Crystal  Space group  Method  Result
cubic Sr$_2$NiMoO$_6$  -  GGA-PBEsol  volume of the unit cell 477.0 Å³; number of atoms in the cell 40; volume per atom 11.93 Å³
CsKGeBr$_4$  I4mm, tetragonal  r2SCAN+rVV10  volume of the unit cell 506.0 Å³; number of formula units Z 2
CuPt-ordered Ga2PAs  R3m  LDA  volume of the unit cell (hexagonal axes, 12 atoms) 251.2 Å³
GaAl$_2$P$_3$  Immm, orthorhombic  GGA-PBEsol  volume of the unit cell 194.1 Å³; number of formula units Z 2
Cs$_2$NiSbAs  P2$_1$/m, monoclinic  r²SCAN  volume of the unit cell 352.2 Å³; number of formula units Z 2
Sr$_4$RuIrO$_8$  C2/m, monoclinic  SevenNet-0 (machine-learned potential)  volume of the unit cell (28 atoms) 398.0 Å³; volume per atom 14.21 Å³
La$_2$NiInSb$_4$  P-4m2, tetragonal  r²SCAN  volume of the unit cell 211.4 Å³; number of atoms in the cell 8
HfZr$_4$N  C2/c, monoclinic  r²SCAN  volume of the unit cell (24 atoms) 478.3 Å³